Calculated properties

At the r²SCAN level, a Ni substitutional on Ge (NiGe) in CuAl2-type iron digermanide (substituted fraction x = 1/16) shows a density of states N(E) averaged over approximately EF ± 0.4 eV of 0.448 states/eV per atom, a spin polarization near EF of -18.23 %, a net μ_spin per cell of 13.64 μB and a highest spin moment of any atom of 2.009 μB.

At the HSE06+D3(BJ) level, C12H8N2Te4 (No. 2) (at a pressure of 0.5 GPa) (remark: doubtful: the cell isn't fully relaxed) shows a density of states N(E) averaged over approximately EF ± 0.4 eV of 0.071 states/eV per atom.

At the GGA-PBEsol level, a neutral La vacancy in LaCoZn (P31m) (27-atom cell) shows a density of states N(E) averaged over approximately EF ± 0.4 eV of 0.856 states/eV per atom.

At the GGA-PBEsol level, CaCd2GaAl (C2) shows a density of states N(E) averaged over approximately EF ± 0.4 eV of 0.332 states/eV per atom and a highest phonon frequency at q = 0 for the cell used in the calculation of 262.0 1/cm.

According to r2SCAN+rVV10, a neutral Pt-on-Pd antisite defect (PtPd) (site 1 of 2) in CrPtPd6 intermetallic (No. 123) (32-site supercell) has a density of states N(E) averaged over approximately EF ± 0.4 eV of 1.238 states/eV per atom, a spin polarization near EF of 39.79 % and a highest spin moment of any atom of 3.419 μB.

According to r2SCAN+rVV10, barium titanium molybdenum oxide (Ba2TiMoO6) (No. 139) has a density of states N(E) averaged over approximately EF ± 0.4 eV of 0.349 states/eV per atom.

According to v2-sregTM, zirconium titanium iron arsenide (Zr2Ti2Fe2As3) (No. 38) has a density of states N(E) averaged over approximately EF ± 0.4 eV of 0.873 states/eV per atom.

According to GGA-PBEsol, VMo2Si3C6 (No. 156) (+3% axial strain along [1-100] at fixed cross-section) has a density of states N(E) averaged over approximately EF ± 0.4 eV of 0.327 states/eV per atom, a strain energy of 11.05 meV/atom and a σ_uniaxial (tensile > 0) of 10.37 GPa.

At the r²SCAN level, Zr2Pd4ZnGa intermetallic (No. 187) (superlattice, 2/2 stacking) shows a density of states N(E) averaged over approximately EF ± 0.4 eV of 0.531 states/eV per atom.

At the HSE12s level, a Mg substitutional on Hf (MgHf) in hafnium germanide (Hf2Ge) (No. 140) (substituted fraction x = 1/16) shows a density of states N(E) averaged over approximately EF ± 0.4 eV of 0.420 states/eV per atom.

According to optB88-vdW, a neutral La interstitial (La_i) in lanthanum titanium iridium germanide (La2TiIr4Ge3) (No. 115) (30-site supercell) (remark: doubtful: the average over energy may be far from the value at the Fermi level itself, and can even change the other way) has a density of states N(E) averaged over approximately EF ± 0.4 eV of 0.590 states/eV per atom.

According to WC, Sc2Mn3Fe intermetallic (No. 194) has a density of states N(E) averaged over approximately EF ± 0.4 eV of 1.125 states/eV per atom, a spin polarization near EF of 3.04 % and a highest spin moment of any atom of 0.947 μB.

According to r2SCAN+rVV10, silicon (Si) (No. 221) (R-3m starting geometry) has a density of states N(E) averaged over approximately EF ± 0.4 eV of 0.417 states/eV per atom and an energy per atom referenced to the Pm-3m structure of 2.44 meV/atom.

According to HSE, an Al substitutional on Pb (AlPb) in Pb2CdS2Se (No. 139) (substituted fraction x = 1/10) has a density of states N(E) averaged over approximately EF ± 0.4 eV of 0.172 states/eV per atom.

According to HSE, a Sc substitutional on Ti (Sc_Ti) in TiV5Pd2 intermetallic (No. 115) (substituted fraction x = 1/4) has a density of states N(E) averaged over approximately EF ± 0.4 eV of 0.761 states/eV per atom.

At the HISS level, Sb substituting for Bi in Zr6Bi2As (P31m) (1 in 6) shows a density of states N(E) averaged over approximately EF ± 0.4 eV of 0.559 states/eV per atom.